DFT results

orthorhombic WRhPd (space group No. 63) / r²SCAN / elastic tensor component C<sub>11</sub>: 475 GPa / elastic tensor component C<sub>12</sub>: 198 GPa / elastic tensor component C<sub>13</sub>: 177 GPa / elastic tensor component C<sub>22</sub>: 467 GPa / elastic tensor component C<sub>23</sub>: 175 GPa / elastic tensor component C<sub>33</sub>: 499 GPa
tetragonal In<sub>2</sub>TeSe<sub>4</sub> (space group No. 87) / r2SCAN+rVV10 / elastic tensor component C<sub>16</sub>: -4.4 GPa
C4H24B2MgN4 (space group P21212) / r2SCAN+rVV10 / elastic tensor component C<sub>11</sub>: 30.9 GPa / elastic tensor component C<sub>12</sub>: 6.6 GPa / elastic tensor component C<sub>13</sub>: 11.9 GPa / elastic tensor component C<sub>22</sub>: 30.1 GPa / elastic tensor component C<sub>23</sub>: 8.6 GPa / elastic tensor component C<sub>33</sub>: 31.4 GPa
K2CaV2O7 (space group P-1) / r²SCAN / elastic tensor component C<sub>24</sub>: 3.3 GPa / elastic tensor component C<sub>25</sub>: 0.5 GPa / elastic tensor component C<sub>26</sub>: -14.6 GPa / elastic tensor component C<sub>34</sub>: 7.1 GPa / elastic tensor component C<sub>35</sub>: 1.9 GPa / elastic tensor component C<sub>36</sub>: -1.5 GPa
BaPd2Al5 (space group Immm) / r²SCAN / elastic tensor component C<sub>44</sub>: 42.0 GPa / elastic tensor component C<sub>55</sub>: 45.2 GPa / elastic tensor component C<sub>66</sub>: 64.4 GPa
K2ZnGe2O6 (space group C2221) / r²SCAN / elastic tensor component C<sub>11</sub>: 52.8 GPa / elastic tensor component C<sub>12</sub>: 30.9 GPa / elastic tensor component C<sub>13</sub>: 36.0 GPa / elastic tensor component C<sub>22</sub>: 94.2 GPa / elastic tensor component C<sub>23</sub>: 35.2 GPa / elastic tensor component C<sub>33</sub>: 120 GPa
rhombohedral ScMg<sub>4</sub> (space group No. 166) / r²SCAN (remark: elastically unstable) / elastic tensor component C<sub>11</sub>: 69.3 GPa / elastic tensor component C<sub>12</sub>: 36.4 GPa / elastic tensor component C<sub>13</sub>: 15.2 GPa / elastic tensor component C<sub>33</sub>: 97.5 GPa / elastic tensor component C<sub>44</sub>: 10.0 GPa / elastic tensor component C<sub>14</sub>: -13.4 GPa
monoclinic Sr<sub>2</sub>BiCrO<sub>6</sub> (space group No. 12) / r2SCAN+U / elastic tensor component C<sub>11</sub>: 260 GPa / elastic tensor component C<sub>12</sub>: 79.7 GPa / elastic tensor component C<sub>13</sub>: 113 GPa / elastic tensor component C<sub>22</sub>: 259 GPa / elastic tensor component C<sub>23</sub>: 96.5 GPa / elastic tensor component C<sub>33</sub>: 260 GPa
monoclinic Sc<sub>6</sub>Bi<sub>2</sub>SbSe<sub>3</sub> (space group No. 12) / r²SCAN / elastic tensor component C<sub>11</sub>: 162 GPa / elastic tensor component C<sub>12</sub>: 30.8 GPa / elastic tensor component C<sub>13</sub>: 32.6 GPa / elastic tensor component C<sub>22</sub>: 127 GPa / elastic tensor component C<sub>23</sub>: 61.1 GPa / elastic tensor component C<sub>33</sub>: 131 GPa
monoclinic Ca<sub>2</sub>MnHfO<sub>6</sub> (space group No. 14) / r2SCAN+U / elastic tensor component C<sub>11</sub>: 304 GPa / elastic tensor component C<sub>12</sub>: 143 GPa / elastic tensor component C<sub>13</sub>: 101 GPa / elastic tensor component C<sub>22</sub>: 316 GPa / elastic tensor component C<sub>23</sub>: 98.8 GPa / elastic tensor component C<sub>33</sub>: 353 GPa
orthorhombic Mo<sub>5</sub>Al<sub>22</sub> (space group No. 43) / r²SCAN / elastic tensor component C<sub>11</sub>: 306 GPa / elastic tensor component C<sub>12</sub>: 70.9 GPa / elastic tensor component C<sub>13</sub>: 70.4 GPa / elastic tensor component C<sub>22</sub>: 233 GPa / elastic tensor component C<sub>23</sub>: 67.1 GPa / elastic tensor component C<sub>33</sub>: 251 GPa
monoclinic Pb<sub>4</sub>TiO<sub>6</sub> (space group No. 9) / r²SCAN / elastic tensor component C<sub>44</sub>: 14.0 GPa / elastic tensor component C<sub>55</sub>: 19.8 GPa / elastic tensor component C<sub>66</sub>: 10.3 GPa / elastic tensor component C<sub>15</sub>: -4.8 GPa / elastic tensor component C<sub>25</sub>: -1.4 GPa / elastic tensor component C<sub>35</sub>: -1.7 GPa
monoclinic lanthanum fluoride molybdate (LaMoO<sub>4</sub>F) (space group No. 14) / r²SCAN / elastic tensor component C<sub>11</sub>: 101 GPa / elastic tensor component C<sub>12</sub>: 58.5 GPa / elastic tensor component C<sub>13</sub>: 53.5 GPa / elastic tensor component C<sub>22</sub>: 108 GPa / elastic tensor component C<sub>23</sub>: 43.3 GPa / elastic tensor component C<sub>33</sub>: 119 GPa
BaCa19 (space group P4/mmm) / r²SCAN / elastic tensor component C<sub>11</sub>: 21.6 GPa / elastic tensor component C<sub>12</sub>: 14.4 GPa / elastic tensor component C<sub>13</sub>: 14.9 GPa / elastic tensor component C<sub>33</sub>: 21.2 GPa / elastic tensor component C<sub>44</sub>: 15.2 GPa / elastic tensor component C<sub>66</sub>: 15.2 GPa
SrMg2Al2N4 (space group Cm) / r²SCAN / elastic tensor component C<sub>11</sub>: 232 GPa / elastic tensor component C<sub>12</sub>: 76.1 GPa / elastic tensor component C<sub>13</sub>: 96.2 GPa / elastic tensor component C<sub>22</sub>: 280 GPa / elastic tensor component C<sub>23</sub>: 78.2 GPa / elastic tensor component C<sub>33</sub>: 234 GPa
orthorhombic GdCoSi<sub>2</sub> (space group No. 63) / r²SCAN / elastic tensor component C<sub>11</sub>: 197 GPa / elastic tensor component C<sub>12</sub>: 85.3 GPa / elastic tensor component C<sub>13</sub>: 66.1 GPa / elastic tensor component C<sub>22</sub>: 225 GPa / elastic tensor component C<sub>23</sub>: 105 GPa / elastic tensor component C<sub>33</sub>: 231 GPa
triclinic C<sub>16</sub>H<sub>18</sub>N<sub>2</sub>O (space group No. 2) / r2SCAN+rVV10 / elastic tensor component C<sub>24</sub>: -0.2 GPa / elastic tensor component C<sub>25</sub>: 1.0 GPa / elastic tensor component C<sub>26</sub>: -0.6 GPa / elastic tensor component C<sub>34</sub>: 0.8 GPa / elastic tensor component C<sub>35</sub>: 1.5 GPa / elastic tensor component C<sub>36</sub>: -0.6 GPa
hexagonal Zr<sub>6</sub>BSb<sub>2</sub> (space group No. 189) / r²SCAN / elastic tensor component C<sub>11</sub>: 229 GPa / elastic tensor component C<sub>12</sub>: 80.6 GPa / elastic tensor component C<sub>13</sub>: 83.6 GPa / elastic tensor component C<sub>33</sub>: 186 GPa / elastic tensor component C<sub>44</sub>: 88.6 GPa
HfNbC (space group Pmn21) / r²SCAN / elastic tensor component C<sub>11</sub>: 398 GPa / elastic tensor component C<sub>12</sub>: 86.3 GPa / elastic tensor component C<sub>13</sub>: 153 GPa / elastic tensor component C<sub>22</sub>: 290 GPa / elastic tensor component C<sub>23</sub>: 206 GPa / elastic tensor component C<sub>33</sub>: 316 GPa
monoclinic LaAuS<sub>2</sub> (space group No. 7) / r2SCAN+rVV10 / elastic tensor component C<sub>11</sub>: 66.2 GPa / elastic tensor component C<sub>12</sub>: 23.5 GPa / elastic tensor component C<sub>13</sub>: 29.3 GPa / elastic tensor component C<sub>22</sub>: 41.3 GPa / elastic tensor component C<sub>23</sub>: 31.7 GPa / elastic tensor component C<sub>33</sub>: 74.2 GPa
hexagonal La<sub>3</sub>RhAl<sub>3</sub>Si<sub>2</sub> (space group No. 189) / r²SCAN / elastic tensor component C<sub>11</sub>: 111 GPa / elastic tensor component C<sub>12</sub>: 52.7 GPa / elastic tensor component C<sub>13</sub>: 62.6 GPa / elastic tensor component C<sub>33</sub>: 165 GPa / elastic tensor component C<sub>44</sub>: 76.6 GPa
trigonal Hg<sub>4</sub>CdS<sub>5</sub> (space group No. 156) / r2SCAN+rVV10 / elastic tensor component C<sub>11</sub>: 81.3 GPa / elastic tensor component C<sub>12</sub>: 55.6 GPa / elastic tensor component C<sub>13</sub>: 47.5 GPa / elastic tensor component C<sub>33</sub>: 92.0 GPa / elastic tensor component C<sub>44</sub>: 11.4 GPa / elastic tensor component C<sub>14</sub>: -0.1 GPa
cubic TiFeRhSn (space group No. 216) / r²SCAN / elastic tensor component C<sub>11</sub>: 235 GPa / elastic tensor component C<sub>12</sub>: 137 GPa / elastic tensor component C<sub>44</sub>: 92.7 GPa
monoclinic Sc<sub>2</sub>VO<sub>5</sub> (space group No. 5) / r2SCAN+U / elastic tensor component C<sub>11</sub>: 306 GPa / elastic tensor component C<sub>12</sub>: 117 GPa / elastic tensor component C<sub>13</sub>: 126 GPa / elastic tensor component C<sub>22</sub>: 337 GPa / elastic tensor component C<sub>23</sub>: 112 GPa / elastic tensor component C<sub>33</sub>: 300 GPa
BiPtO3 (space group P21/m) / r²SCAN / elastic tensor component C<sub>46</sub>: -10.2 GPa
monoclinic GdMoO<sub>4</sub>F (space group No. 14) / r²SCAN / elastic tensor component C<sub>11</sub>: 134 GPa / elastic tensor component C<sub>12</sub>: 65.4 GPa / elastic tensor component C<sub>13</sub>: 60.4 GPa / elastic tensor component C<sub>22</sub>: 135 GPa / elastic tensor component C<sub>23</sub>: 54.4 GPa / elastic tensor component C<sub>33</sub>: 147 GPa
Zr2Zn2Al (space group Cmmm) / r²SCAN / elastic tensor component C<sub>11</sub>: 199 GPa / elastic tensor component C<sub>12</sub>: 65.1 GPa / elastic tensor component C<sub>13</sub>: 91.1 GPa / elastic tensor component C<sub>22</sub>: 212 GPa / elastic tensor component C<sub>23</sub>: 71.6 GPa / elastic tensor component C<sub>33</sub>: 159 GPa
triclinic C<sub>4</sub>H<sub>8</sub>Br<sub>2</sub>CdO<sub>4</sub>Pb<sub>2</sub> (space group No. 2) / r2SCAN+rVV10 / elastic tensor component C<sub>11</sub>: 28.6 GPa / elastic tensor component C<sub>12</sub>: 10.3 GPa / elastic tensor component C<sub>13</sub>: 13.6 GPa / elastic tensor component C<sub>22</sub>: 29.2 GPa / elastic tensor component C<sub>23</sub>: 10.9 GPa / elastic tensor component C<sub>33</sub>: 65.5 GPa
Sc3Co2 (space group C2/m) / r²SCAN / elastic tensor component C<sub>44</sub>: 33.9 GPa / elastic tensor component C<sub>55</sub>: 23.3 GPa / elastic tensor component C<sub>66</sub>: 33.4 GPa / elastic tensor component C<sub>15</sub>: 12.2 GPa / elastic tensor component C<sub>25</sub>: 0.3 GPa / elastic tensor component C<sub>35</sub>: 5.8 GPa
monoclinic Zr<sub>8</sub>C<sub>3</sub>O<sub>2</sub> (space group No. 12) / r²SCAN / elastic tensor component C<sub>46</sub>: 5.4 GPa
Zr2CrCoIr2Al2 (space group P-4m2) / r²SCAN / elastic tensor component C<sub>11</sub>: 296 GPa / elastic tensor component C<sub>12</sub>: 86.6 GPa / elastic tensor component C<sub>13</sub>: 146 GPa / elastic tensor component C<sub>33</sub>: 200 GPa / elastic tensor component C<sub>44</sub>: 111 GPa / elastic tensor component C<sub>66</sub>: 67.0 GPa
CaPt4Ag (space group F-43m) / r²SCAN / elastic tensor component C<sub>11</sub>: 235 GPa / elastic tensor component C<sub>12</sub>: 130 GPa / elastic tensor component C<sub>44</sub>: 83.4 GPa